DFT results

| compound | space group | functional | result |
|---|---|---|---|
| TlNiMo2O8 | P-3m1 | r2SCAN+U | density of states effective mass for electrons 6.2 m_0; effective density of states at the conduction band edge at 300 K 3.9e+20 cm^-3; E(next same-spin CB) − E(lowest CB) 2.93 eV; effective mass (holes) 2.9 m_0; hole density-of-states effective mass 2.5 m_0; N_v at 300 K 1e+20 cm^-3 |
| BiAlSeCl4 | I-4 | r2SCAN+rVV10 | density of states effective mass for electrons 5.9 m_0; effective density of states at the conduction band edge at 300 K 3.6e+20 cm^-3; CB1–CB2 separation 0.02 eV; effective mass (holes) 17 m_0; hole density-of-states effective mass 14 m_0; N_v at 300 K 1.3e+21 cm^-3 |
| Ti8O15 | P1, #1 | r2SCAN+U | density of states effective mass for electrons 3.5 m_0; effective density of states at the conduction band edge at 300 K 1.6e+20 cm^-3; E(next same-spin CB) − E(lowest CB) 0.00 eV; E_CBM(opposite spin) − E_CBM 0.02 eV; effective mass (holes) 19 m_0; hole density-of-states effective mass 6.1 m_0 |
| CuNiFe4O8 | C2/m, #12 | r2SCAN+U | density of states effective mass for electrons 2.6 m_0; effective density of states at the conduction band edge at 300 K 1e+20 cm^-3; E(next same-spin CB) − E(lowest CB) 0.08 eV; E_CBM(opposite spin) − E_CBM 0.82 eV; effective mass (holes) 3.3 m_0; hole density-of-states effective mass 2.6 m_0 |
| TlSeS2 | P1, #1 | r2SCAN+rVV10 | density of states effective mass for electrons 0.66 m_0; effective density of states at the conduction band edge at 300 K 1.3e+19 cm^-3; CB1–CB2 separation 1.08 eV; effective mass (holes) 1.0 m_0; hole density-of-states effective mass 1.1 m_0; N_v at 300 K 3e+19 cm^-3 |
| K3La2PrO6 | C2/m, #12 | r²SCAN | density of states effective mass for electrons 1.8 m_0; effective density of states at the conduction band edge at 300 K 5.9e+19 cm^-3; CB1–CB2 separation 0.43 eV; effective mass (holes) 3.8 m_0; hole density-of-states effective mass 10 m_0; N_v at 300 K 8.2e+20 cm^-3 |
| C2O3F6 | P-1, #2 | r2SCAN+rVV10 | density of states effective mass for electrons 7.8 m_0; effective density of states at the conduction band edge at 300 K 5.5e+20 cm^-3; CB1–CB2 separation 0.07 eV; effective mass (holes) 32 m_0; hole density-of-states effective mass 22 m_0; N_v at 300 K 2.6e+21 cm^-3 |
| cotunnite-type BaCl2 | - | r2SCAN+rVV10 | density of states effective mass for electrons 0.69 m_0; effective density of states at the conduction band edge at 300 K 1.4e+19 cm^-3; CB1–CB2 separation 0.56 eV; effective mass (holes) 2.5 m_0; hole density-of-states effective mass 5.9 m_0; N_v at 300 K 3.6e+20 cm^-3 |
| ZnB2O4 | C2/c, #15 | r²SCAN | density of states effective mass for electrons 0.61 m_0; effective density of states at the conduction band edge at 300 K 1.2e+19 cm^-3; CB1–CB2 separation 1.28 eV; effective mass (holes) 2.0 m_0; hole density-of-states effective mass 5.7 m_0; N_v at 300 K 3.4e+20 cm^-3 |
| Zn2PCl | I-42d, #122 | r²SCAN | density of states effective mass for electrons 0.22 m_0; effective density of states at the conduction band edge at 300 K 2.6e+18 cm^-3; CB1–CB2 separation 0.89 eV; effective mass (holes) 1.0 m_0; hole density-of-states effective mass 3.2 m_0; N_v at 300 K 1.4e+20 cm^-3 |
| Fe2SnBr8 | C2/m | r2SCAN+U+rVV10 | density of states effective mass for electrons 11 m_0; effective density of states at the conduction band edge at 300 K 9.2e+20 cm^-3; E(next same-spin CB) − E(lowest CB) 0.14 eV; effective mass (holes) 2.3 m_0; hole density-of-states effective mass 3.0 m_0; N_v at 300 K 1.3e+20 cm^-3 |
| BaMoO3(SeO3) | P21/c, #14 | r²SCAN | density of states effective mass for electrons 3.8 m_0; effective density of states at the conduction band edge at 300 K 1.9e+20 cm^-3; CB1–CB2 separation 0.00 eV; effective mass (holes) 4.2 m_0; hole density-of-states effective mass 11 m_0; N_v at 300 K 9.4e+20 cm^-3 |